{"compound": "AlAuSiSe4", "space_group": "I-4", "method": "DFT (PBEsol)", "unit cell volume [Å³]": 326.9, "number of atoms in the cell": 14}
{"compound": "potassium dithioferrate", "space_group": "C2/c", "method": "DFT (r2SCAN)", "unit cell volume (64 atoms) [Å³]": 1570, "volume per atom [Å³]": 24.53}